Computed values

Task: estimate the r2SCAN meta-GGA result for tetragonal Cu₈Zn (I4/mmm, tetragonal).
Answer: number of electrons in occupied 3d states per Cu atom 9.8, centroid of the occupied Cu 3d PDOS (EF = 0) -3.12 eV, number of electrons in occupied 3d states per Zn atom 10 and centroid of the occupied Zn 3d PDOS (EF = 0) -7.74 eV

Q: What does r2SCAN meta-GGA give for rhombohedral C₆HfSi₅ (R3, rhombohedral) ((0001) in-plane biaxial strain of +1.5%)?
A: The cell length a is 5.613 angstrom, the cell length c is 15.02 angstrom, the crystal density is 4.754 g cm⁻³, the mean NN distance is 1.911 angstrom, the smallest first-neighbour distance of silicon is 1.862 angstrom and the longest Si bond length in the first coordination shell is 2.025 angstrom.

Task: estimate the r2SCAN meta-GGA result for orthorhombic Co₂Sn₂Zr (Pmmn, orthorhombic).
Answer: computed VBM–CBM gap 0.00 eV

Task: estimate the BEEF-vdW result for α-antimony telluride ([112̄0]–[0001] shear strain: +1.2%).
Answer: lowest optical phonon frequency at Γ (imaginary shown as negative) 42.41 cm^-1